With DFT (r2SCAN), we obtain for Sc2PdAg (P4/mmm) an absorption cross section per unit volume of a small sphere in water from 400 to 700 nm of 29 μm²/μm³ and an absorption cross section per unit volume of a small sphere in water from 700 to 1350 nm of 8.6 μm²/μm³. Calculations on In2AlSe4 (I-42m) with r2SCAN+rVV10 yield an absorption cross section per unit volume of a small sphere in water from 400 to 700 nm of 5.7 μm²/μm³ and an absorption cross section per unit volume of a small sphere in water from 700 to 1350 nm of 12 μm²/μm³. With DFT (r2SCAN), we obtain for Pd6Ga2Al (P42/mnm) an absorption cross section per unit volume of a small sphere in water from 400 to 700 nm of 24 μm²/μm³ and an absorption cross section per unit volume of a small sphere in water from 700 to 1350 nm of 4.5 μm²/μm³. With DFT (r2SCAN), we obtain for CaAu4Si (Cmcm) an absorption cross section per unit volume of a small sphere in water from 400 to 700 nm of 25 μm²/μm³ and an absorption cross section per unit volume of a small sphere in water from 700 to 1350 nm of 3.5 μm²/μm³. With DFT (r2SCAN), we obtain for BaPt2Ga4 (Immm) an absorption cross section per unit volume of a small sphere in water from 400 to 700 nm of 23 μm²/μm³ and an absorption cross section per unit volume of a small sphere in water from 700 to 1350 nm of 4.8 μm²/μm³. Calculations on hexagonal MgB2 with DFT (r2SCAN) yield an absorption cross section per unit volume of a small sphere in water from 400 to 700 nm of 38 μm²/μm³ and an absorption cross section per unit volume of a small sphere in water from 700 to 1350 nm of 3.8 μm²/μm³. With DFT (r2SCAN), we obtain for Y2Nb2GeSi (P4mm) an absorption cross section per unit volume of a small sphere in water from 400 to 700 nm of 12 μm²/μm³ and an absorption cross section per unit volume of a small sphere in water from 700 to 1350 nm of 4.9 μm²/μm³. Calculations on TiNbMnRu (P4mm) with DFT (r2SCAN) yield an absorption cross section per unit volume of a small sphere in water from 400 to 700 nm of 7.0 μm²/μm³ and an absorption cross section per unit volume of a small sphere in water from 700 to 1350 nm of 2.8 μm²/μm³. With DFT (r2SCAN), we obtain for Nb4VW5 (P4/mmm) an absorption cross section per unit volume of a small sphere in water from 400 to 700 nm of 12 μm²/μm³ and an absorption cross section per unit volume of a small sphere in water from 700 to 1350 nm of 4.2 μm²/μm³. With DFT (r2SCAN), we obtain for Ba3Pt7Au2 (R-3m) an absorption cross section per unit volume of a small sphere in water from 400 to 700 nm of 16 μm²/μm³ and an absorption cross section per unit volume of a small sphere in water from 700 to 1350 nm of 3.8 μm²/μm³. Calculations on ZrNbNiSi2 (C2/m) with DFT (r2SCAN) yield an absorption cross section per unit volume of a small sphere in water from 400 to 700 nm of 13 μm²/μm³ and an absorption cross section per unit volume of a small sphere in water from 700 to 1350 nm of 5.2 μm²/μm³. Calculations on K6PtAs2 (R-3m) with r2SCAN+rVV10 yield an absorption cross section per unit volume of a small sphere in water from 400 to 700 nm of 13 μm²/μm³ and an absorption cross section per unit volume of a small sphere in water from 700 to 1350 nm of 3.3 μm²/μm³. Calculations on ZrNiPdAl (P-3m1) with DFT (r2SCAN) yield an absorption cross section per unit volume of a small sphere in water from 400 to 700 nm of 13 μm²/μm³ and an absorption cross section per unit volume of a small sphere in water from 700 to 1350 nm of 7.5 μm²/μm³. With DFT (r2SCAN), we obtain for Y2Pt3InAl4 (P-4m2) an absorption cross section per unit volume of a small sphere in water from 400 to 700 nm of 24 μm²/μm³ and an absorption cross section per unit volume of a small sphere in water from 700 to 1350 nm of 5.6 μm²/μm³. With DFT (r2SCAN), we obtain for Mg8Ni2Ir (C2/m) an absorption cross section per unit volume of a small sphere in water from 400 to 700 nm of 15 μm²/μm³ and an absorption cross section per unit volume of a small sphere in water from 700 to 1350 nm of 5.2 μm²/μm³. Calculations on YPd2Zn (Pmmn) with DFT (r2SCAN) yield an absorption cross section per unit volume of a small sphere in water from 400 to 700 nm of 23 μm²/μm³ and an absorption cross section per unit volume of a small sphere in water from 700 to 1350 nm of 5.3 μm²/μm³. With DFT (r2SCAN), we obtain for PtAlSn (F-43m) an absorption cross section per unit volume of a small sphere in water from 400 to 700 nm of 23 μm²/μm³ and an absorption cross section per unit volume of a small sphere in water from 700 to 1350 nm of 5.9 μm²/μm³. With DFT (r2SCAN), we obtain for RuCuAl2 (Cmme) an absorption cross section per unit volume of a small sphere in water from 400 to 700 nm of 11 μm²/μm³ and an absorption cross section per unit volume of a small sphere in water from 700 to 1350 nm of 6.9 μm²/μm³. Calculations on Ti4AlGe7 (I-4m2) with DFT (r2SCAN) yield an absorption cross section per unit volume of a small sphere in water from 400 to 700 nm of 9.1 μm²/μm³ and an absorption cross section per unit volume of a small sphere in water from 700 to 1350 nm of 3.4 μm²/μm³. With r2SCAN+rVV10, we obtain for In3Ga2Bi4 (C2/m) an absorption cross section per unit volume of a small sphere in water from 400 to 700 nm of 8.2 μm²/μm³ and an absorption cross section per unit volume of a small sphere in water from 700 to 1350 nm of 2.4 μm²/μm³. Calculations on Gd2CBr (P63/mmc) with DFT (r2SCAN) yield an absorption cross section per unit volume of a small sphere in water from 400 to 700 nm of 11 μm²/μm³ and an absorption cross section per unit volume of a small sphere in water from 700 to 1350 nm of 11 μm²/μm³. Calculations on Pd8Si2Te (C2/m) with DFT (r2SCAN) yield an absorption cross section per unit volume of a small sphere in water from 400 to 700 nm of 19 μm²/μm³ and an absorption cross section per unit volume of a small sphere in water from 700 to 1350 nm of 5.8 μm²/μm³. Calculations on Ca3AuZn8 (R3m) with DFT (r2SCAN) yield an absorption cross section per unit volume of a small sphere in water from 400 to 700 nm of 14 μm²/μm³ and an absorption cross section per unit volume of a small sphere in water from 700 to 1350 nm of 3.2 μm²/μm³. With DFT (r2SCAN), we obtain for RuIr3 (I4/mmm) an absorption cross section per unit volume of a small sphere in water from 400 to 700 nm of 6.7 μm²/μm³ and an absorption cross section per unit volume of a small sphere in water from 700 to 1350 nm of 2.0 μm²/μm³.